Simulation summary

[r²SCAN] KCO2N5 (space group P2_1/c): highest vibration at Γ, without the longitudinal shift = 1558 cm⁻¹, scattering efficiency of the strongest Raman line between 120 and 400 cm⁻¹ = 71.3 10⁻⁹ per cm and steradian, share of the strongest Raman line between 120 and 400 cm⁻¹ in the spectrum's area = 8 %, scattering efficiency of all the Raman lines between 120 and 400 cm⁻¹, longitudinal ones aside = 286.3 10⁻⁹ per cm and steradian
[r2SCAN+U] Sr2CaCu6(BO3)6 (space group C2): highest vibration at Γ, without the longitudinal shift = 1394 cm⁻¹, share of the strongest infrared line in the strength of all = 21 %, strength of the strongest infrared line = 4491 km/mol per formula unit, strength per volume of all the infrared lines = 53.50 km/mol per Å³, frequency of the strongest infrared line = 1332 cm⁻¹